Calculated properties

We ran DFT-r2SCAN on Ca3Fe3N5 (space group P-1) and found that its stiffness coefficient c44 is 52.8 GPa, its stiffness coefficient c55 is 57.6 GPa, its stiffness coefficient c66 is 60.7 GPa, its stiffness coefficient c14 is -15.3 GPa, its stiffness coefficient c15 is 2.2 GPa and its stiffness coefficient c16 is -6.4 GPa.
We ran DFT-r2SCAN on Zn7PdLa2 (space group P-4m2) and found that its stiffness coefficient c11 is 118 GPa, its stiffness coefficient c12 is 49.3 GPa, its stiffness coefficient c13 is 71.8 GPa, its stiffness coefficient c33 is 94.1 GPa, its stiffness coefficient c44 is 21.3 GPa and its stiffness coefficient c66 is 15.3 GPa.